Within r2SCAN+rVV10, WTe2 in R3m (at 300 K) is found to have a phononic part of the thermal conductivity for heat flow along the crystallographic a axis of 27 W/m·K, a lattice thermal conductivity along the b axis of 27 W/m·K and a phonon thermal conductivity parallel to c of 1.8 W/m·K.
Within DFT-r2SCAN, ScLa3S6 in Pnnm is found to have a vibrational Helmholtz energy A_vib at 50 K of 34 meV per atom, a vibrational Helmholtz energy A_vib at 100 K of 31 meV per atom, a vibrational Helmholtz energy A_vib at 200 K of 14 meV per atom, a vibrational Helmholtz energy A_vib at 298 K of -14 meV per atom, a vibrational Helmholtz energy A_vib at 600 K of -141 meV per atom and a vibrational Helmholtz energy A_vib at 1000 K of -368 meV per atom.
C13H10N2O8 in P-1 was studied in r2SCAN+rVV10, where its conduction-band effective mass along b equals 2.5 m_0 and its electron effective mass at 20° from the a axis equals 38 m_0.
Within r2SCANh, Cd4CuAg7Si4S16 in I-4 is found to have a calculated SOC-corrected band gap of 1.96 eV, a volumetric mass density of 4.50 g/cm^3 and a ΔE vs. competing phases of 17 meV per atom.
Li on Ga's site next to Si on Ga's site in β-Ga2O3 in C2/m was studied in DFT-HSE06, where its pairing energy (energy released on pairing) for (Li_Ga-Si_Ga)^{+} formed from Li_Ga^{0} + Si_Ga^{+} equals 0.46 eV, its pairing energy (energy released on pairing) for (Li_Ga-Si_Ga)^{0} formed from Li_Ga^{-} + Si_Ga^{+} equals 0.69 eV and its pairing energy (energy released on pairing) for (Li_Ga-Si_Ga)^{-} formed from Li_Ga^{2-} + Si_Ga^{+} equals 0.97 eV.
Within r2SCAN shifted to the HSE06 gap, MnNa2Ge2S6 in Cc is found to have an energy at which direct absorption first reaches 1 per micrometre of 3.28 eV, a calculated optical absorption onset relative to Eg of 0.08 eV, an energy at which direct absorption first reaches 10 per micrometre of 4.29 eV, an α_direct at λ = 589 nm of 0.00 per μm and an ideal solar cell efficiency η (thickness L = 0.5 μm, direct absorption) of 2.2 %.
Bi2LuNaO6 in R3 was studied in r2SCAN+D3(BJ)-ATM, where its cell volume per atom equals 14.5 Å^3/atom.
C2/m As2Te3(100) on Ibam SiSe2(100) was studied in r2SCAN+rVV10 with HSE06 band edges, where its ΔEv (As2Te3 relative to SiSe2) equals 1.46 eV and its ΔEc (As2Te3 relative to SiSe2) equals -0.53 eV.
Within r2SCAN+rVV10, a Bi(0001)/diamond-structured C(110) stack (remark: this method failed its lab check) is found to have a work of interfacial separation per unit area of 1.86 J/m2, a W_adh (upper limit 2 × metal surface energy) of 0.62 J/m2 and a contact angle θ of 0 °. In experiments on Bi on C (graphite), the work of adhesion is 0.095 J/m² (liquid metal, contact angle).
Within DFT-r2SCAN, CdTiSiO5 in C2/c is found to have a hole eff. mass (17° from bc-plane normal) of 1.5 m_0, a hole mass along the b-axis of 3.0 m_0 and a valence-band hole effective mass at an angle of 17° to c of 5.1 m_0.
Within PET-OMat-S+D3(BJ) (machine-learned potential), Ba2ZrPdO6 in Fm-3m is found to have a lowest optical-branch frequency at the BZ center (negative for an imaginary mode) of 111.7 1/cm, an average lattice thermal conductivity at room temperature of 7.221 W/m·K and an orientation-averaged phonon thermal conductivity at room temperature for isotopically pure material of 7.297 W/m·K.
Within r2SCAN+rVV10 shifted to the HSE06 gap, UTl2O2S2 in C2/m is found to have a refractive index extrapolated to infinite wavelength of 2.49, an ion-clamped dielectric constant of 6.22, an optical constant n at 589 nm of 2.79, a birefringence in the long-wavelength limit of 0.158, a birefringence value (Δn) at λ = 589 nm of 0.338 and an energy at which direct absorption first reaches 1 per micrometre of 2.22 eV.